compound	symmetry	system	method	bulk modulus K [GPa]
tetragonal BiLa2SbTe2	P-4m2	-	r²SCAN+rVV10	58
tetragonal InPd12Sc3	P4/mmm	-	MACE-MPA-0 (machine-learned potential)	132
tetragonal ordered In1.25Ga0.75Te5	I-4	-	r²SCAN+rVV10	23
hexagonal Sn3AgHf5	P63/mcm	-	r2SCAN	124
La2MnSi2	C2/m	-	r2SCAN	65
half-Heusler PtYSb	-	-	PBEsol	111
cubic ZnPtVLi	F-43m	using the LiNbPtZn cell parameters	LDA	111
trigonal GaKPH	P3m1	-	r2SCAN	40